With r2SCAN shifted to the HSE06 gap, we obtain for Sr3AcRhO6 [R-3c] an ordinary refractive index at 589 nm of 2.09 and a refractive index nc at 589 nm of 2.16. Calculations on LaIrF6 [Fm-3m] with DFT-r2SCAN yield a bulk modulus of 85 GPa. With SevenNet-l3i5 (machine-learned potential), we obtain for GeSe2 [I4/mcm] a lowest zone-centre optic mode frequency (negative when imaginary) of -52.47 cm⁻¹. With DFT-r2SCAN, we obtain for V12Rh3Pt [Pmmm] an elastic stiffness C44 of 94.3 GPa, an elastic stiffness C55 of 94.5 GPa and an elastic stiffness C66 of 94.4 GPa. Calculations on LiLa2PuS5 [Cmc21] with DFT-r2SCAN yield an E_f of -2.22 eV atom⁻¹. With r2SCAN+rVV10 shifted to the HSE06 gap, we obtain for C14H12N2O2 [P21/c] a photon energy at which the direct absorption coefficient reaches 1 μm⁻¹ of 2.86 eV, a calculated excess of the optical onset over the energy gap of 0.03 eV, a photon energy at which the direct absorption coefficient reaches 10 μm⁻¹ of 2.93 eV, a direct absorption coefficient at 589 nm of 0.00 per μm and an ideal solar cell efficiency for a 0.5 μm thick absorber with direct absorption only of 6.2 %. With DFT-r2SCAN, we obtain for Ta5Fe3 [P63/mcm] a Vzz at the Fe nucleus of 1.86 ×10²¹ V/m² and a (Vxx − Vyy)/Vzz at the Fe site of 0.38. Calculations on YbOsO3 [Cmcm] with DFT-r2SCAN yield a wavelength of the dip in reflectivity of 510 nm and a reflectivity at the dip of 13 %. With DFT-r2SCAN, we obtain for Nb3V2W3 [Immm] an atomic volume of 16.0 A^3/atom. With DFT-r2SCAN, we obtain for Ba5IrAg2 [C2/c] a Vzz at the Ag nucleus of 3.97 ×10²¹ V/m² and a (Vxx − Vyy)/Vzz at the Ag site of 0.64. Calculations on YInIr2O7 [Imma] with SevenNet-l3i5 (machine-learned potential) yield an E_f of -1.60 eV atom⁻¹. With DFT-r2SCAN, we obtain for K3LiBe2H8 [P-3m1] a Vzz at the Li nucleus of 0.011 ×10²¹ V/m², a (Vxx − Vyy)/Vzz at the Li site of 0.00, an absolute value of eQV_zz/h at the lithium nucleus of 0.011 MHz, a highest Li NQR frequency of 0.006 MHz, a Vzz at the Be nucleus of -0.23 ×10²¹ V/m² and a (Vxx − Vyy)/Vzz at the Be site of 0.00. With DFT (LDA), we obtain for CrPt2In [P4/mmm] (-2.4% biaxial strain in the (001) plane) a max. atomic spin moment ms of 3.273 μB. With r2SCAN+U, we obtain for BiCoRhO6 [P312] a bulk modulus of 122 GPa. With DFT-r2SCAN, we obtain for V2WPt8 [C2/m] a V-3d N(EF) per eV per V atom of 1.31, a W-5d N(EF) per eV per W atom of 0.69 and a Pt-5d N(EF) per eV per Pt atom of 0.42. Calculations on an O-on-F antisite in AuOF [R-3] (chemical potentials set by the host's decomposition products) with r2SCAN with HSE06 band edges yield a formation energy ΔEf with the Fermi level at the center of the bandgap of 1.52 eV.